Simulation summary

crystal  symmetry  theory  permittivity at 633 nm (ε1)  permittivity at 633 nm (ε2)
Hf3Pd4In  P4/mmm  r2SCAN  -2.9  9.5
Fe2RhCu  Cmmm  r2SCAN  -5.1  26